crystal & space group & system & theory & remark & result \\
\hline
CuPt$_8$Pd$_2$ & C2/m, no. 12 & - & r2SCAN & - & unscreened plasma energy of free electrons 4.76 eV; least unscreened plasma energy over polarisations 3.57 eV; plasmonic quality −ε1/ε2 at 633 nm 0.97; sunlight absorbed by an opaque piece 22 %; daylight through a 10 nm film 18 %; width of hyperbolic range 0.00 eV \\
Cu2SiO3 & P212121 & (100) surface & r2SCAN & - & surface energy 0.73 J/m² \\
PtZr$_2$ & Pnma, no. 62 & - & r2SCAN & - & states at the Fermi level 0.77 per eV per atom \\
AuMn$_2$ & I4/mmm, no. 139 & - & r2SCAN & - & plasma frequency 4.41 eV; rms Fermi velocity 6.92 ×10⁵ m/s; resistivity times mean free path 18.3 ×10⁻¹⁶ Ω m²; lowest plasma frequency 2.13 eV; highest plasma frequency 5.18 eV; resistivity times mean free path along best axis 13.4 ×10⁻¹⁶ Ω m² \\
Al$_4$Ni$_3$Fe & P4/mmm, no. 123 & under biaxial strain of +1.2% in the (100) plane & PBEsol & - & lowest optical phonon at the zone centre (negative if imaginary) 120.5 cm⁻¹ \\
Fe$_{15}$ZrP$_{64}$ & C2, no. 5 & - & r2SCAN & - & formation energy -0.29 eV per atom \\
Ca2MgAsSb & Cmc21 & - & r2SCAN & without LO-TO splitting & highest zone-center phonon frequency 282 cm⁻¹ \\
Si$_3$Ni$_2$ & I4/mmm, no. 139 & - & r2SCAN+rVV10 & - & volume 11.9 Å³ per atom \\
PbSn$_3$Rh$_2$ & Fmm2, no. 42 & pressure: 6 GPa & r2SCAN & - & volume 19.4 Å³ per atom \\
Ag$_3$SiTe$_4$ & I-42m, no. 121 & - & r2SCAN+rVV10 & - & states at the Fermi level 0.74 per eV per atom \\
BaZnOSe & P3m1 & - & r2SCAN & - & elastic constant (C11) 98.1 GPa; elastic constant (C12) 46.0 GPa; elastic constant (C13) 38.9 GPa; elastic constant (C33) 73.6 GPa; elastic constant (C44) 25.5 GPa; elastic constant (C14) -12.9 GPa \\
V2CSb & P63/mmc & - & r2SCAN & - & density 7.18 g/cm³; energy above competing phases 124 meV/atom; cohesive energy 5.23 eV/atom; states at Fermi level 0.43 per eV per atom \\
(11-20)-oriented GaZnZr$_4$C$_2$ surface & P-6m2, no. 187 & 4.9 Å thin film & r2SCAN & - & work function 3.24 eV \\
monoclinic hafnium oxide & - & Sn-In pair (SnHf–InHf) & PBE0 & - & transition level above valence band (0/-1) 0.94 eV; transition level above valence band (-1/-3) 5.07 eV \\
Ga$_2$Se$_2$Te & Immm, no. 71 & - & HSE06 & - & lowest optical phonon at the zone centre (negative if imaginary) -127.1 cm⁻¹ \\
YbPdBi & F-43m & (100) surface, ending in half a plane of Pd over YbBi & r2SCAN+rVV10 & - & surface energy 1.13 J/m² \\
HfSi$_3$C$_4$ & Amm2, no. 38 & - & GFN1-xTB (tight binding) & - & bulk modulus 167 GPa \\
RhNiCaAs$_2$ & I-4m2, no. 119 & - & r2SCAN & - & electrons per atom (filled shells, As 4p) 3.8; band centre from the Fermi level (filled shells, As 4p) -4.53 eV \\
NiPt$_2$Co & P4/mmm, no. 123 & - & rVV10+SOC & - & density of states within about 0.2 eV of the Fermi level 1.275 states/eV per atom; largest spin moment on one atom 1.823 μB; largest orbital moment on one atom, in size 0.071 μB \\
Fe$_6$Ta$_7$B$_8$ & P6/m, no. 175 & - & r2SCAN & - & resistivity times mean free path along worst axis 65.5 ×10⁻¹⁶ Ω m² \\
BaGeN$_2$ & Cmce, no. 64 & holes & r2SCAN + spin-orbit coupling & - & Seebeck coefficient at 300 K (doping 1e+18 per cm³) 590 μV/K; Seebeck coefficient at 300 K (doping 1e+19 per cm³) 392 μV/K; Seebeck coefficient at 300 K (doping 1e+20 per cm³) 203 μV/K; Seebeck coefficient at 300 K (doping 1e+21 per cm³) 73 μV/K \\
Fr2KGaCl6 & Fm-3m & - & r2SCAN+rVV10 & - & volume 30.3 Å³ per atom \\
Ga$_2$MnBa$_4$S$_6$F$_4$ & Cmce, no. 64 & - & r2SCAN & - & rms displacement along one axis at 0 K (Ba) 0.039 Å; rms displacement along one axis at 0 K (Mn) 0.053 Å; rms displacement along one axis at 0 K (Ga) 0.043 Å; rms displacement along one axis at 0 K (S) 0.055 Å; rms displacement along one axis at 0 K (F) 0.066 Å \\
C16H17BrO4 & P21 & - & r2SCAN+rVV10 & - & electron mass (along b) 7.3 m_e; electron mass (along c) 40 m_e \\
SnP$_4$O$_{11}$ & Cmce, no. 64 & - & r2SCAN & - & energy above hull 25 meV/atom; cohesive energy 5.12 eV/atom; density 2.80 g/cm³; formation energy with spin-orbit coupling -2.113 eV/atom \\
Ag$_4$NaBr$_5$ & I4/mmm, no. 139 & (001) in-plane biaxial strain of +1.6%, no out-of-plane cell relaxation & HSE06 & - & calculated smallest direct gap 3.473 eV; energy relative to the unstrained cell 2.762 meV/atom; mean in-plane stress, positive in tension 1.044 GPa \\
InGaHfCl6 & P312 & - & r2SCAN+rVV10 shifted to the HSE06 gap & - & refractive index at long wavelengths 1.98; electronic permittivity 3.91; refractive index at 589 nm 2.07; birefringence at long wavelengths 0.089; birefringence at 589 nm 0.116; Abbe number 14 \\
AlIn$_3$NAs$_3$ & Pmm2, no. 25 & pressure: 2 GPa & PBEsol & without LO-TO splitting & highest zone-center phonon frequency 424 cm⁻¹ \\
SrLa2Al2O7 & Cmmm & - & HSE06 & - & calculated least direct gap 4.75 eV; density 6.21 g/cm³; energy above competing phases 6 meV/atom \\
Au$_4$CaSi & Cmcm, no. 63 & - & r2SCAN & - & mean Bader basin volume (Ca) 13.0 Å³; mean Bader basin volume (Au) 22.3 Å³; mean Bader basin volume (Si) 12.6 Å³ \\
Cd$_2$CaLiF$_8$ & Pmmm, no. 47 & - & r2SCAN & - & nearest neighbours (Li–F) 2.27 Å; nearest neighbours (Cd–F) 2.29 Å; nearest neighbours (Ca–F) 2.32 Å \\
Sn$_6$V$_6$Lu & P6/mmm, no. 191 & - & r2SCAN & - & formation energy -0.24 eV per atom \\